BaAg2TiS4 in I222, No. 23 by r2SCAN meta-GGA -> nearest-neighbour bond length d(Ti–S) 2.28 Å, nearest-neighbour bond length d(Ag–S) 2.46 Å, nearest-neighbour bond length d(Ba–S) 3.31 Å
YRuCuSi2 in I-4m2, No. 119 by r2SCAN meta-GGA -> spectral extent of optical hyperbolicity 0.00 eV, average interband ε₂ between 800 and 2500 nm 43
Sr3Sc2O6 in I4/mmm, No. 139 by r2SCAN shifted to the HSE06 gap -> long-wavelength refractive index 1.89, high-frequency dielectric constant 3.57, RI at 589 nm 1.92, long-wavelength birefringence 0.033, birefringence at 589 nm 0.035, Abbe number 37
YPd8P2 in C2/m by r2SCAN meta-GGA -> ħω_p (intraband, unscreened) 3.56 eV, minimum unscreened ħω_p over polarizations 3.26 eV, plasmonic quality factor −ε1/ε2 at 633 nm 0.38, fraction of incident sunlight absorbed by an opaque specimen 38 %, visible light transmittance of a 10 nm film 26 %, spectral extent of optical hyperbolicity 0.00 eV
NaRa2ReO6 in Fm-3m, No. 225 by PET-MAD-S 1.6 (machine-learned potential) -> volume per atom 15 Å³ per atom
Au2GeSiP2 in P1, No. 1 by r2SCAN+rVV10 -> formation energy -0.2 eV atom⁻¹
CaTi2F10 in C2, No. 5 by r2SCAN meta-GGA (remark: has imaginary modes) -> lowest phonon frequency ω_min (imaginary shown as negative) -21 1/cm, maximum phonon frequency 796 1/cm, frequency of the highest longitudinal optical (LO) mode at the Γ point 796 1/cm
Ba3MnUS6 in R-3c, No. 167, absolute temperature 600 K by r2SCAN+rVV10 -> lattice thermal conductivity κL of an individual 100 nm crystallite along the a axis 0.79 W/mK, intragranular κ_lat along the b axis (grain size 100 nm) 0.79 W/mK, phonon thermal conductivity in the c direction inside one 100 nm grain 1.1 W/mK